Cs4K2Au [I4/mmm]
functional: DFT (r2SCAN)
conventional cell volume: 1312 Å³
number of formula units Z: 2

Sr2Fe6O11 [#1]
functional: r²SCAN+U
conventional cell volume (19 atoms): 256.9 Å³

In2SnGeGa2S6 [Amm2]
functional: PET-OMat-S (machine-learned potential)
conventional cell volume: 519.2 Å³
number of formula units Z: 2
volume per atom: 21.63 Å³

Mg3Ir2RhGa3 [#189]
functional: DFT-LDA
conventional cell volume (Z = 1): 134.6 Å³

BaHg2 [Imma]
functional: hybrid DFT (HSE06)
conventional cell volume: 384.2 Å³
number of atoms in the cell: 12
volume per atom: 32.02 Å³

K2PdSe2 [#36]
functional: DFT (r2SCAN)
conventional cell volume (Z = 4): 558.7 Å³
volume per atom: 27.93 Å³

1T-Gd2CCl2
functional: r²SCAN+D3(BJ)
conventional cell volume (5 atoms): 111.7 Å³
volume per atom: 22.33 Å³

Li3AuS2 [#155]
functional: DFT (r2SCAN)
conventional cell volume (hexagonal axes, Z = 3): 394.8 Å³

cristobalite-like BPO4
functional: vdW-DF3-opt2
conventional cell volume: 124.9 Å³
number of atoms in the cell: 12

CuW3 [#225]
functional: MACE-MPA-0 (machine-learned potential)
conventional cell volume: 244.2 Å³
number of atoms in the cell: 16
volume per atom: 15.27 Å³

LaNi2Ir3 [#191]
functional: DFT (r2SCAN)
conventional cell volume (6 atoms): 97.20 Å³

Se [#152]
functional: PET-OMat-S+D3(BJ) (machine-learned potential)
conventional cell volume: 75.85 Å³
number of atoms in the cell: 3

Nb3WNi2Al6 [R3m]
functional: DFT (PBEsol)
conventional cell volume (hexagonal axes): 516.1 Å³
number of formula units Z: 3
volume per atom: 14.34 Å³

VNbO5 [#129]
functional: HSE06+D3
conventional cell volume: 191.0 Å³
number of formula units Z: 2

SrPdSn3 [#107]
functional: PET-OMat-S (machine-learned potential)
conventional cell volume (Z = 2): 270.8 Å³

CsCl-type ZrCo
functional: DFT-LDA
conventional cell volume (2 atoms): 29.94 Å³